DFT results

AuCaSbSr [F-43m, #216] / r2SCAN+rVV10 / mean onsite force constant of the strontium atoms: 70 N/m / mean onsite force constant of the calcium atoms: 48 N/m / mean onsite force constant of the gold atoms: 16 N/m / mean onsite force constant of the antimony atoms: 74 N/m
CoFe8 [I4/mmm, #139] / r2SCAN meta-GGA / mean onsite force constant of the iron atoms: 174 N/m / mean onsite force constant of the cobalt atoms: 186 N/m
CoIrAsO6 [P-31c] / r2SCAN+U / mean onsite force constant of the cobalt atoms: 122 N/m / mean onsite force constant of the iridium atoms: 698 N/m / mean onsite force constant of the arsenic atoms: 413 N/m / mean onsite force constant of the oxygen atoms: 243 N/m
CHf2Tl [P63/mmc, #194] / r2SCAN meta-GGA / mean onsite force constant of the hafnium atoms: 241 N/m / mean onsite force constant of the thallium atoms: 89 N/m / mean onsite force constant of the carbon atoms: 234 N/m
Cs2MnSnTe4 [Fddd, #70] / r2SCAN+rVV10 / mean onsite force constant of the cesium atoms: 20 N/m / mean onsite force constant of the manganese atoms: 79 N/m / mean onsite force constant of the tin atoms: 159 N/m / mean onsite force constant of the tellurium atoms: 75 N/m
LaO12Sc4Y3 [Pm, #6] / r2SCAN meta-GGA / mean onsite force constant of the lanthanum atoms: 214 N/m / mean onsite force constant of the yttrium atoms: 205 N/m / mean onsite force constant of the scandium atoms: 274 N/m / mean onsite force constant of the oxygen atoms: 169 N/m
Ba2CaFeO6 [Fm-3m, #225] / r2SCAN+U / mean onsite force constant of the barium atoms: 74 N/m / mean onsite force constant of the calcium atoms: 151 N/m / mean onsite force constant of the iron atoms: 310 N/m / mean onsite force constant of the oxygen atoms: 139 N/m
Tm2MgSe4 [Fd-3m] / r2SCAN+rVV10 / mean onsite force constant of the thulium atoms: 133 N/m / mean onsite force constant of the magnesium atoms: 83 N/m / mean onsite force constant of the selenium atoms: 107 N/m
FeAl3 (iron trialuminide) [P42/mnm, #136] / r2SCAN meta-GGA / mean onsite force constant of the iron atoms: 274 N/m / mean onsite force constant of the aluminum atoms: 142 N/m
Ba4Fe2MoO12W [C2, #5] / r2SCAN+U / mean onsite force constant of the barium atoms: 107 N/m / mean onsite force constant of the iron atoms: 138 N/m / mean onsite force constant of the tungsten atoms: 604 N/m / mean onsite force constant of the molybdenum atoms: 539 N/m / mean onsite force constant of the oxygen atoms: 177 N/m
B3Fe5 [I4/mcm, #140] / r2SCAN meta-GGA / mean onsite force constant of the iron atoms: 222 N/m / mean onsite force constant of the boron atoms: 182 N/m
YInSe2 [R-3m] / r2SCAN+rVV10 / mean onsite force constant of the yttrium atoms: 118 N/m / mean onsite force constant of the indium atoms: 21 N/m / mean onsite force constant of the selenium atoms: 78 N/m